Computed values

Within PET-MAD-S 1.6 (machine-learned potential), Pb2FeI6 (Fm-3m) is found to have a V/N of 34.0 Å3/atom.